Simulation summary

Crystal & Symmetry & Method & Result \\
\hline
hexagonal lead bismuth sulfide (PbBi$_{2}$S$_{4}$) & #174 & r2SCAN+rVV10 & volume of the unit cell 1605 Å³; number of formula units Z 9 \\
Sc4TeSe5 & Fdd2 & r2SCAN+rVV10 & volume of the unit cell 1986 Å³; number of atoms in the cell 80 \\
tetragonal lanthanum magnesium indium silicide (LaMg$_{2}$InSi) & #107 & DFT (r2SCAN) & volume of the unit cell 240.1 Å³; number of atoms in the cell 10 \\
tetragonal RhCo intermetallic & #141 & PET-OMat-S (machine-learned potential) & volume of the unit cell (Z = 4) 98.66 Å³ \\
VWO5 & Pmn21 & DFT (PBE) & volume of the unit cell 184.6 Å³; number of atoms in the cell 14 \\
orthorhombic copper gallium germanide (Cu$_{8}$GaGe$_{2}$) & #71 & PET-OMat-S (machine-learned potential) & volume of the unit cell 291.5 Å³; number of formula units Z 2 \\
tetragonal LaPt$_{2}$AlSn intermetallic & #129 & DFT (r2SCAN) & volume of the unit cell 211.8 Å³; number of formula units Z 2 \\
thortveitite-type magnesium pyrophosphate & - & DFT (r2SCAN) & volume of the unit cell 232.6 Å³; number of atoms in the cell 22 \\